With r²SCAN, we obtain for FeLu2S4 (Fd-3m, no. 227) a conventional cell volume (Z = 8) of 1259 Å³. With PET-OMat-S (machine-learned potential), we obtain for Ca3CrN3 (Cmcm, no. 63) a conventional cell volume of 436.9 Å³ and a number of atoms in the cell of 28. Calculations on KAlHf2O6 (P4/mmm) with GGA-PBEsol yield a conventional cell volume of 130.4 Å³, a number of formula units Z of 1 and a volume per atom of 13.04 Å³. With r2SCAN-L, we obtain for C49 TiSi2 (Cmcm) a conventional cell volume of 171.2 Å³ and a number of formula units Z of 4.